DFT results

formula & symmetry & method & D(EF) [per eV per atom] \\
\hline
ZnAg3La6 & P21/m & r2SCAN & 0.96 \\
AgPd2Se4 & Fd-3m & r2SCAN & 0.55 \\
Ni3La4C5 & C2/m & r2SCAN & 0.48 \\
Nb4GeC2 & Cmcm & r2SCAN & 0.37 \\
AlZn3Ba2Ge4 & P-4m2 & r2SCAN & 0.16 \\
SnAlTi4C2 & P-6m2 & r2SCAN & 0.35 \\
Mo6CaSe4S4 & P1 & r2SCAN & 0.28 \\
Ga4Ir2NiCa & R-3m & r2SCAN & 0.50 \\
Ag6SrSi2 & P4/mmm & r2SCAN & 0.27 \\
Au2SrSi & Cmcm & r2SCAN & 0.32 \\
RhMn2V & P4/mmm & r2SCAN & 0.39 \\
SnZn2Sr5 & I4/mcm & r2SCAN & 0.74 \\
MoTaHf & Imma & r2SCAN & 0.98 \\
Ti3Zr & Cmcm & r2SCAN & 0.87 \\
Ni8GeSi7 & P-1 & r2SCAN & 0.26 \\
Cu2Mg2La & C2/m & r2SCAN & 0.49 \\
YbSmSe3 & Cmcm & r2SCAN+rVV10 & 0.33 \\
In3Ni12Ta & P4/mmm & r2SCAN & 0.54 \\
cobalt & Im-3m & r2SCAN & 0.93 \\
MnFe2NiN & P4/mmm & r2SCAN & 0.59 \\
BiAg5Pd6 & Cmmm & r2SCAN & 0.30 \\
YLaSb & I4/mmm & r2SCAN+rVV10 & 0.76 \\
SrMn7O12 & Im-3 & r2SCAN+U & 0.12 \\
SnInPt2Sr & P21/m & r2SCAN & 0.40 \\